Calculated properties

Task: estimate the DFT (r2SCAN) result for ZnPtCa [Cmcm].
Answer: density of states at the Fermi energy including spin-orbit interaction 0.38 per eV per atom and cohesive energy including spin-orbit coupling 3.68 eV per atom

Q: What does r²SCAN with HSE06 band edges give for interstitial O in GaVO4 [C2/m]?
A: The number of unpaired electrons (q = +2) is 0.00, the number of unpaired electrons (q = +1) is 1, the number of unpaired electrons (q = 0) is 0.00 and the number of unpaired electrons (q = -2) is 0.00.

Task: estimate the DFT (r2SCAN) result for ordered Hf0.75Ti0.25Zn [P4/mmm].
Answer: magnetization M 0.00 μB per atom

Q: What does DFT-PBEsol give for strontium digallide [P6_3/mmc]?
A: The 300 K lattice-scattering resistivity along c is 72.42 micro-ohm cm, the electron-phonon coupling parameter is 0.226 and the electron MFP at 300 K is 12.64 nm.

Q: What does DFT (r2SCAN) give for HfPu3Li4S8 [R-3m]?
A: The abs(m_spin) on Pu (SOC) is 4.64 μ_B and the net spin magnetic moment including spin–orbit interaction is 15.53 μB per formula unit.

Task: estimate the r²SCANh result for MgBaS2 [Fdd2].
Answer: magnetization M 0.00 μB per atom

Q: What does DFT (r2SCAN) give for Mn2AlCr3S8 [R-3m] (at 300 K)?
A: The third- to second-order force ratio F3/F2 in percent at classical thermal displacements is 17, the percent of heat-carrying phonon scattering due to four-phonon processes is 4 and the percentage contribution of tunneling to thermal conductivity is 2.

Q: What does hybrid DFT (HSE06) give for Ca2Eu2Bi2O [I4/mmm]?
A: The theoretical lowest direct bandgap is 0.63 eV.